First-principles data

| compound | symmetry | method | remark | result | experiment |
|---|---|---|---|---|---|
| a-(ZnO)₀.₆₁₁(In₂O₃)₀.₂₀₈(Ga₂O₃)₀.₁₈₁ | - | r²SCAN+rVV10 | a learned potential made the glass | density 6.00 g/cm³ | - |
| Fe₁₁Mn₁₃O₃₂ | P1̄ | r²SCAN+U | - | density 4.90 g/cm³; energy above competing phases 12 meV/atom | - |
| a-Si₀.₈₈Mg₀.₁₂O₁.₁₀₂N₀.₅₁₉ | - | a learned potential | - | density 2.597 g/cm³; number density 78.039 atoms/nm³; mean coordination of the cations 4.070 | - |
| a-Ge₁₃Te₃₇S₅₀ | - | r²SCAN+rVV10 | a learned potential made the glass | density 3.95 g/cm³ | - |
| Pt₆La₂Si | P3̄m1 | r2SCAN meta-GGA | - | density 14.53 g/cm³; energy above competing phases 42 meV/atom; cohesive energy 6.26 eV/atom; states at Fermi level 0.36 per eV per atom | - |
| Al₃Sr₂Ge | R3̄m | r2SCAN meta-GGA | - | density 3.98 g/cm³; cohesive energy 3.39 eV/atom; states at Fermi level 0.411 per eV per atom | - |
| Mn₂Mg₃N₄ | P1 | r2SCAN meta-GGA | - | density 4.23 g/cm³; energy above competing phases 72 meV/atom; cohesive energy 4.17 eV/atom | - |
| epsilon-FeO₂H | Pmn2₁ | r²SCAN+U | - | density 4.43 g/cm³; energy above competing phases 6 meV/atom | FeO2H (goethite, Pnma): density = 4.3 g/cm³ (specific gravity) |